Compound	Symmetry	Theory	Result
Al2 Ni1	No. 225	DFT (r2SCAN)	unit-cell volume (12 atoms) 178.8 Å³
Ge8 H24 N6 Ni1 O4	No. 2	LDA+U	unit-cell volume 464.7 Å³; number of atoms in the cell 43
α-BeI2	Ibam	MACE-MPA-0+D3(BJ) (machine-learned potential)	unit-cell volume (Z = 4) 385.8 Å³
InGaN2	Pmn21	PET-OMat-S (machine-learned potential)	unit-cell volume 110.3 Å³; number of formula units Z 2
Pd7 Te1	No. 225	DFT (r2SCAN)	unit-cell volume 501.4 Å³; number of atoms in the cell 32
Pt2AlGe	Pmc21	hybrid DFT (HSE06)	unit-cell volume (8 atoms) 126.5 Å³
Ca1 Na1 O4 V1	No. 63	DFT (r2SCAN)	unit-cell volume 387.5 Å³; number of atoms in the cell 28
Mo5 Nb1 W3	No. 44	PET-OMat-S (machine-learned potential)	unit-cell volume (18 atoms) 291.0 Å³
Cl1 Cu1 I1 Na1	No. 123	PET-MAD-S 1.6 (machine-learned potential)	unit-cell volume 95.79 Å³; number of formula units Z 1; volume per atom 23.95 Å³
InS	R-3m	DFT (r2SCAN)	unit-cell volume (hexagonal axes, Z = 6) 285.2 Å³; volume per atom 23.77 Å³
Ga5 Ni1 Si1 Sr2	No. 63	DFT (r2SCAN)	unit-cell volume (36 atoms) 725.0 Å³
Ge	No. 96	Tersoff (force field)	unit-cell volume 261.4 Å³; number of atoms in the cell 12
Ag1 Al4 Co3	No. 123	HSE12s	unit-cell volume (8 atoms) 99.31 Å³; volume per atom 12.41 Å³
ramsdellite TiO2	-	GFN1-xTB (tight binding)	unit-cell volume (12 atoms) 118.1 Å³; volume per atom 9.838 Å³
Ag2 Ba1 Ge1 Te4	No. 121	DFT (r2SCAN)	unit-cell volume 525.3 Å³; number of atoms in the cell 16
Ga1 Gd1 O3	No. 12	SevenNet-l3i5 (machine-learned potential)	unit-cell volume (Z = 4) 265.9 Å³